Simulation summary

- HfTi2Mo3C6 (R3m), dilute Cu solute: r2SCAN solution energy of Cu relative to its pure element 3.29 eV, ΔH_sol(Cu) at saturation 3.29 eV, volume change per Cu solute atom 9.0 Å^3, heat of solution at saturation minus that from the element 0.00 eV
- Ga11Os20Hf14 (I4/m), dilute limit of Cu doping: r2SCAN solution energy of Cu relative to its pure element 1.14 eV, ΔH_sol(Cu) at saturation 1.14 eV, volume change per Cu solute atom 1.1 Å^3, heat of solution at saturation minus that from the element 0.00 eV
- Fe5CoN6 (C2), dilute limit of Cu doping: r2SCAN solution energy of Cu relative to its pure element 0.82 eV, ΔH_sol(Cu) at saturation 0.82 eV, volume change per Cu solute atom -1.2 Å^3, heat of solution at saturation minus that from the element 0.00 eV
- Sc6Ti7N12 (R-3), dilute Cu solute: r2SCAN solution energy of Cu relative to its pure element 3.13 eV, ΔH_sol(Cu) at saturation 3.13 eV, volume change per Cu solute atom 2.0 Å^3, heat of solution at saturation minus that from the element 0.00 eV